Simulation summary

We ran r²SCAN on Ca₂MgScSe₄ in P2/m and found that its ε2 at 0.5 eV excluding the intraband (Drude) term is 0.96, its ε2 at 0.75 eV excluding the intraband (Drude) term is 0.39, its ε2 at 1 eV excluding the intraband (Drude) term is 0.35, its ε2 at 1.25 eV excluding the intraband (Drude) term is 1.4, its ε2 at 1.5 eV excluding the intraband (Drude) term is 2.8 and its ε2 at 2 eV excluding the intraband (Drude) term is 0.87.